Crystal	Space group	Case	Theory	Theoretical band gap [eV]
CaLa₂Ga₃	P4/mmm	+2.4% [001] uniaxial strain, lateral dimensions fixed	BEEF-vdW	0.00
ZrTeS2	P21/m	-	r2SCAN+rVV10	0.15
Ba₃Se₂S	Immm	-	HSE	2.86
Zn₂CoTa₂O₈	C2/c	-	HSE	4.19
CsTlCu₂Br₃Cl	P1	(001)-plane biaxial strain: +2.4%, cell clamped out of plane	DD-RSH-CAM+SOC	5.24
SrSiP2	C2/c	-	HSE	1.56
Na₂ZnBr₄	Cmmm	+1% (001) biaxial strain	HSEsol	4.35
Ti₇NbN₈	Fm-3m	-	r²SCAN	0.00
BaSn3S4	Pm	-	HSE	1.26
Sr₆Sn₂Si	P-62m	-	HSE	0.00
Ba₂IrPt₃Sn₄	P-4m2	-	r²SCAN	0.00
Hf₃Se₂	I4/mmm	[110] axis strained uniaxially by +1.5%	optB88-vdW	0.00
Tl₂Te	P-3m1	-	HSE	0.40
V3Ni7	C2/m	-	r²SCAN	0.00
Ca4PdIn	C2/c	-	r²SCAN	0.00
LiEuYSe₃	C2/m	-	HSE	1.09